Computed values

| formula | symmetry | functional | remark | formation energy per atom [eV per atom] | measured |
|---|---|---|---|---|---|
| trigonal BaP2Pd2Sr | #164 | LDA | - | -1.0 | - |
| hexagonal PbS2 | #186 | optB88-vdW | - | 0.0 | - |
| rhombohedral Al8Fe9Y2 | #166 | r²SCAN | - | -0.3 | - |
| rhombohedral Al2Pt4YZn | #166 | r²SCAN | - | -1.0 | - |
| tetragonal Ag2CuFeO8P2 | #81 | HSE06 | doubtful: it relaxed to a cell whose proportions differ from the given one's by over 8% | -1.6 | - |
| rhombohedral Rh3S8 | #148 | r²SCAN | - | -0.5 | - |
| TlGa2I3 | P21/m | r²SCAN+rVV10 | - | -0.4 | - |
| orthorhombic PdSb2 | #58 | r²SCAN+rVV10 | - | -0.4 | - |
| orthorhombic CuLa5O7S5Ti2 | #62 | r²SCAN | - | -3.0 | - |
| LaY2In | Imm2 | r²SCAN | - | -0.3 | - |
| monoclinic Ca2NbO6V | #14 | r²SCAN+U | - | -3.2 | - |
| orthorhombic Ag2GePbS4 | #40 | r²SCAN | - | -0.4 | Ag2GePbS4 (phase not stated): formation enthalpy = -303.6 kJ/mol, or -0.3933 eV/atom (298 K, saturated solid solution based on the compound, extrapolated from 240-290 C, EMF) |
| tetragonal Br2Ca3Fe2O5 | #139 | r²SCAN+U+rVV10 | - | -2.4 | - |
| rhombohedral CoMgNi3O8 | #166 | r²SCAN | - | -1.3 | - |
| hexagonal GeNiTa | #189 | PBEsol | - | -0.4 | - |
| La2Ag6Al3 | P-62m | r²SCAN | - | -0.2 | - |
| MgPt5Sn | P4/mmm | r²SCAN | - | -0.5 | - |
| hexagonal CMgMoZr | #186 | r²SCAN | - | -0.3 | - |
| Co3NP | Cmcm | HSE06 | - | 0.1 | - |
| monoclinic Ba2C3Ge2 | #12 | PBEsol | - | -0.4 | - |
| orthorhombic AgCs2F4 | #64 | optB86b-vdW | - | -2.2 | - |
| Y3PtAu2In3 | P-62m | r²SCAN | - | -1.0 | - |
| hexagonal CuS7Sm3Sn | #173 | r²SCAN | - | -1.7 | - |
| La2ScSn | P4/mmm | r²SCAN | - | -0.5 | - |